First-principles data

We ran G₀W₀@r2SCAN on brownmillerite Sr2In2O5 (Ima2) and found that its theoretical difference between the direct and fundamental G0W0 band gaps without excitonic effects is 0.00 eV.